Simulation summary

compound  space group  functional  remark  result
hexagonal ScAgO$_{3}$  #185  MACE-MPA-0 (machine-learned potential)  -  volume of the unit cell (Z = 6) 380.0 Å³
Sc4CSb2  I4/mmm  r2SCAN+rVV10  -  unit cell volume 290.2 Å³; number of atoms in the cell 14
orthorhombic Li$_{10}$Hg$_{2}$O$_{7}$  #42  r²SCAN  -  unit cell volume (Z = 4) 775.2 Å³
BP  P63/mmc  SevenNet-l3i5 (machine-learned potential)  doubtful: it relaxed to a cell whose proportions differ from the given one's by over 8%  cell volume (4 atoms) 41.74 Å³; volume per atom 10.44 Å³
Fr2KAt3  P-3m1  r2SCAN+rVV10  -  unit cell volume (6 atoms) 342.9 Å³
YbO  Fm-3m  r2SCAN+rVV10  -  unit cell volume 107.0 Å³; number of atoms in the cell 8
SrCa2SSe2  Immm  r²SCAN  -  volume of the unit cell (12 atoms) 319.5 Å³
trigonal Hg$_{2}$Sn$_{4}$Se$_{5}$Te  #156  GGA-PBEsol  -  unit-cell volume 308.8 Å³; number of formula units Z 1; volume per atom 25.73 Å³